{"compound": "Y3Rh2Ga intermetallic", "space_group": "P4/mmm", "method": "DFT (r2SCAN)", "unit cell volume [Å³]": 125.5, "number of atoms in the cell": 6, "volume per atom [Å³]": 20.91}
{"compound": "KTlCu4Nb2S8", "space_group": "Pm", "method": "MACE-MPA-0 (machine-learned potential)", "unit cell volume (Z = 1) [Å³]": 394.0, "volume per atom [Å³]": 24.62}
{"compound": "TaCo3 intermetallic", "space_group": "R-3m", "method": "DFT (r2SCAN)", "unit cell volume (hexagonal axes) [Å³]": 426.2, "number of atoms in the cell": 36, "volume per atom [Å³]": 11.84}
{"compound": "ordered Sn0.5Ge0.5Bi2Te4", "space_group": "Cm", "method": "PET-OMAD-S+D3(BJ) (machine-learned potential)", "unit cell volume [Å³]": 844.5, "number of atoms in the cell": 28, "volume per atom [Å³]": 30.16}